Calculated properties

When tetragonal Fe₄IrPtSi₂ in P4̄m2 is calculated with DFT (r2SCAN), the largest atomic moment is 3.06 μB, the magnetisation is 1.28 T, the size of the spin polarisation at Fermi level is 59 % and the lead of parallel spins over the best other order is 163 meV per magnetic atom.
We ran DFT (r2SCAN) on monoclinic KNbWO₆ in Cc (remark: without LO-TO splitting) and found that its highest zone-center phonon frequency is 971 cm⁻¹.
We ran hybrid DFT (HSE06) on tetragonal TlHg₄F₅ in P4/nmm and found that its calculated least direct gap is 3.41 eV.
We ran r²SCAN+rVV10 on NiSeO4 in Cmcm and found that its density-of-states mass of the electrons is 5.14 mₑ, its electron mass in the lightest direction is 1.52 mₑ, its electron mass in the heaviest direction is 12.17 mₑ, its electrons' distance to the next band at their edge is 0.66 eV, its density-of-states mass of the holes is 4.65 mₑ and its hole mass in the lightest direction is 2.99 mₑ.
When AgCuIn2 in Pmm2 is calculated with MACE-MPA-0 (machine-learned potential), the lowest optical phonon at the zone centre (negative if imaginary) is 36.95 cm⁻¹.
When monoclinic RbLiSi₂O₅ in P2₁/c is calculated with DFT (r2SCAN), the volume is 13.6 Å³ per atom.
When substitutional Li on the Zn site (Li_Zn) in rhombohedral ScZnAlO₄ in R3m (-3% biaxial strain in the (0001) plane (indexed on the ordered cell), 1 in 4) is calculated with PET-OMat-S (machine-learned potential), the substitution energy is 0.32 eV.
We ran DFT (r2SCAN) on monoclinic ordered Cs₀.₅Li₁.₅S in C2/m and found that its shear modulus is 15.3 GPa and its Young's modulus is 38 GPa.